## monoclinic InSe
PET-MAD-S 1.6+D3(BJ) (machine-learned potential) results
volume of the conventional unit cell (8 atoms): 215.0 Å³

## Sb₂(NH₃)NH₂Cl₁₁ (P1)
r²SCAN+D3 results
volume of the conventional unit cell: 425.8 Å³
number of atoms in the cell: 20
volume per atom: 21.29 Å³